Calculated properties

Q: What does r2SCAN with spin–orbit coupling give for electron carriers in CuZn₂AlS₄ in #121?
A: The maximum power factor per unit relaxation time (PF/τ) at 300 K is 1.9 ×10¹⁰ W/(m K² s), the maximum power factor per unit relaxation time (PF/τ) at 600 K is 7.1 ×10¹⁰ W/(m K² s) and the maximum power factor per unit relaxation time (PF/τ) at 900 K is 20 ×10¹⁰ W/(m K² s).